Simulation summary

crystal	symmetry	theory	remark	net magnetic moment per formula unit [μB]
NaK₃O	P6₃/mmc	r²SCAN+rVV10	-	0.00
MoLuO₄	I4₁/amd	PBEsol	another spin order may be lower	0.95